{"formula": "monoclinic NbSe4Sn", "sg": "#10", "xc": "optB86b-vdW", "unit cell volume (Z = 3) [Å³]": 429.3}
{"formula": "molybdenum (Mo)", "xc": "PET-MAD-S 1.6 (machine-learned potential)", "unit cell volume [Å³]": 31.62, "number of atoms in the cell": 2}
{"formula": "rhombohedral B2CaO6Ti", "sg": "#148", "xc": "HSEsol", "unit cell volume (hexagonal axes, Z = 3) [Å³]": 306.0, "volume per atom [Å³]": 10.20}
{"formula": "NiFe2Se4", "sg": "C2/m", "xc": "PET-OMat-S (machine-learned potential)", "conventional cell volume [Å³]": 232.3, "number of atoms in the cell": 14}
{"formula": "orthorhombic BiCs3S4", "sg": "#62", "xc": "DFT-r2SCAN", "volume of the conventional unit cell [Å³]": 1226, "number of atoms in the cell": 32}
{"formula": "tetragonal O6SnSr2Ti", "sg": "#87", "xc": "r2SCAN+rVV10", "conventional cell volume [Å³]": 249.5, "number of atoms in the cell": 20}
{"formula": "trigonal HgMg4O5", "sg": "#156", "xc": "DFT-r2SCAN", "volume of the conventional unit cell [Å³]": 321.3, "number of formula units Z": 3, "volume per atom [Å³]": 10.71}
{"formula": "monoclinic LaO6RhW", "sg": "#12", "xc": "r2SCAN+U", "cell volume V (36 atoms) [Å³]": 472.0}
{"formula": "monoclinic niobium ditelluride (NbTe2)", "sg": "#12", "xc": "DFT-r2SCAN", "volume of the conventional unit cell [Å³]": 330.4, "number of formula units Z": 4}
{"formula": "tetragonal CdS2Sn", "sg": "#123", "xc": "DFT-HSE06", "volume of the unit cell (4 atoms) [Å³]": 89.16, "volume per atom [Å³]": 22.29}
{"formula": "hexagonal LiNSn", "sg": "#186", "xc": "DFT-r2SCAN", "cell volume V [Å³]": 90.73, "number of atoms in the cell": 6}
{"formula": "rhombohedral BiP3Rh4S4", "sg": "#146", "xc": "MACE-MPA-0+D3(BJ) (machine-learned potential)", "unit cell volume (hexagonal axes, Z = 3) [Å³]": 586.7}
{"formula": "MnP-type chromium phosphide", "sg": "#62", "xc": "DFT-PBE", "cell volume (Z = 4) [Å³]": 96.90}
{"formula": "tetragonal AsO8Pr2V", "sg": "#119", "xc": "DFT-r2SCAN", "unit cell volume [Å³]": 352.8, "number of atoms in the cell": 24, "volume per atom [Å³]": 14.70}
{"formula": "tetragonal AsCd2Na2P", "sg": "#115", "xc": "DFT-r2SCAN", "volume of the unit cell [Å³]": 134.7, "number of formula units Z": 1, "volume per atom [Å³]": 22.45}
{"formula": "MgAg2Al2", "sg": "C2/m", "xc": "DFT-HSE06", "conventional cell volume (10 atoms) [Å³]": 177.4}
{"formula": "trigonal HfS4Ti", "sg": "#164", "xc": "PBE+D3(BJ)", "unit cell volume [Å³]": 119.5, "number of atoms in the cell": 6}
{"formula": "tetragonal Hg2SSe", "sg": "#115", "xc": "PET-MAD-S 1.6 (machine-learned potential)", "cell volume V (8 atoms) [Å³]": 223.5}
{"formula": "tetragonal AgBa5Ga2", "sg": "#140", "xc": "DFT-r2SCAN", "unit cell volume [Å³]": 1309, "number of atoms in the cell": 32}
{"formula": "rhombohedral CuGe2InO6", "sg": "#146", "xc": "MACE-MPA-0 (machine-learned potential)", "cell volume V (hexagonal axes, 30 atoms) [Å³]": 336.5}
{"formula": "rhombohedral europium oxychloride (EuOCl)", "sg": "#166", "xc": "DFT-HSE06", "unit cell volume (hexagonal axes) [Å³]": 399.7, "number of atoms in the cell": 18}
{"formula": "CoPS3", "sg": "C2/m", "xc": "rVV10", "unit cell volume [Å³]": 361.2, "number of atoms in the cell": 20}
{"formula": "rhombohedral FeO12P3TiZn", "sg": "#161", "xc": "r2SCAN+U", "unit cell volume (hexagonal axes, Z = 6) [Å³]": 1300, "volume per atom [Å³]": 12.04}
{"formula": "Cs2ZnPb", "sg": "Cmcm", "xc": "DFT-r2SCAN", "unit-cell volume [Å³]": 725.3, "number of formula units Z": 4}
{"formula": "orthorhombic CGe3Si2Sn2", "sg": "#35", "xc": "DFT-r2SCAN", "volume of the unit cell [Å³]": 340.3, "number of formula units Z": 2}
{"formula": "rhombohedral As6Os5Ru4", "sg": "#146", "xc": "DFT-PBEsol", "unit cell volume (hexagonal axes, 45 atoms) [Å³]": 681.0, "volume per atom [Å³]": 15.13}
{"formula": "antifluorite lithium telluride", "sg": "#225", "xc": "r2SCAN+D3(BJ)", "volume of the unit cell (12 atoms) [Å³]": 270.1, "volume per atom [Å³]": 22.51}
{"formula": "orthorhombic FeNZr3", "sg": "#63", "xc": "r2SCAN+rVV10", "cell volume (Z = 4) [Å³]": 318.6}
{"formula": "trigonal I6PbTh", "sg": "#163", "xc": "MACE-MPA-0 (machine-learned potential)", "unit cell volume [Å³]": 769.5, "number of atoms in the cell": 16, "volume per atom [Å³]": 48.09}
{"formula": "monoclinic Ge3Pt4Si", "sg": "#6", "xc": "DFT-r2SCAN", "cell volume V [Å³]": 128.9, "number of formula units Z": 1}
{"formula": "orthorhombic BiGa4Sb3", "sg": "#38", "xc": "DFT-PBE", "unit cell volume [Å³]": 492.3, "number of atoms in the cell": 16}
{"formula": "NaIn3As2S2", "sg": "P-4m2", "xc": "DFT-r2SCAN", "cell volume (8 atoms) [Å³]": 222.3, "volume per atom [Å³]": 27.78}